First-principles data

Ag2CoCl4 (space group I-42m) | r2SCAN+U+rVV10 shifted to the HSE06 gap | RI (long-wavelength limit) 1.86 | clamped-ion dielectric permittivity ε(∞) 3.47 | real refractive index (589 nm) 1.90 | long-wavelength Δn 0.104 | birefringence Δn at 589 nm 0.115 | Abbe number 27
PtGe2 (space group Pnnm) | r²SCAN | minimum Grüneisen parameter of zone-center modes above 50 cm⁻¹ -0.09 | Grüneisen parameter γ of the highest Γ-point mode 1.92 | dω/dP of the highest-frequency Γ-point mode 4.09 cm⁻¹ per GPa | highest zone-centre vibrational wavenumber excluding the longitudinal-optical (LO) shift 251 cm^-1 | Raman pressure coefficient ∂ω/∂p (highest-frequency Raman line) 4.09 cm⁻¹ per GPa | bulk modulus K under hydrostatic loading 118 GPa
zinc-blende GeSi (space group F-43m), Y on Ge's site | r2SCAN with HSE06 band edges | emission FWHM at 300 K for electron capture in charge state 0 0.25 eV
LiMnInCl6 (space group P4_2nm) | r2SCAN+U | average volume per atom 23.0 Å³/atom
inverse perovskite Ba3PbO(110) surface (space group Pm-3m), outermost layer half a plane of Ba, subsurface BaPbO | r2SCAN+rVV10 | Ba surface-atom displacement along the outward normal, referenced to the slab center -0.39 Å
La10Si8N3 (space group P-62m) | r²SCAN | shear elastic modulus 45.5 GPa | modulus of elasticity 112 GPa | Poisson's ratio 0.23 | crystal density 5.47 g/cm^3 | inverse volume compressibility 68.6 GPa | universal anisotropy factor A_U 0.19
CsBi2Br7 (space group P-1) | HSE | computed E_g 3.67 eV
Ti3PS3 (space group I4_132) | r²SCAN | Fermi-level density of states 0.30 per eV per atom
TiWO5 (space group I4/m) | r2SCAN+rVV10 | total magnetic moment per atom 0.00 μ_B/atom
BaPtSi (space group P2_1/c) | r²SCAN | interband contribution to ε_2 at 0.5 eV 33 | interband contribution to ε_2 at 0.75 eV 26 | interband contribution to ε_2 at 1 eV 24 | interband contribution to ε_2 at 1.25 eV 21 | interband contribution to ε_2 at 1.5 eV 19 | interband contribution to ε_2 at 2 eV 11
body-centered cubic V(110) on top of cubic VH2(111) | r2SCAN+rVV10 | work of separation per unit area 4.17 J/m^2 | smallest cross-interface atomic separation 1.79 Å | contact potential difference 0.378 eV
Cs2AgCaCl6 (space group P4/mmm) | r2SCAN+rVV10 | computed E_g 0.00 eV